DFT results

Compound	Symmetry	Case	Functional	Energy separation between spin-up and spin-down conduction band minima from single-shot GW on r2SCAN with SOC [eV]	Onset of unoccupied d states measured from the conduction band bottom (G0W0+SOC, r2SCAN starting point) [eV]
monoclinic In2V2O7	C2/m	start: r²SCAN	spin-polarised G0W0@r2SCAN (with r2SCAN+U's spin-orbit coupling added)	0.45	0.00